non-crystalline W58Cu25Fe17
functional: r2SCAN
remark: a learned potential made the glass; some cells are partly ordered
mass per unit volume: 15.2 g/cm3

TiW2O6 (P-1, no. 2)
functional: r²SCAN+U
theoretical density: 8.32 g/cm3
energy relative to competing phases: 23 meV per atom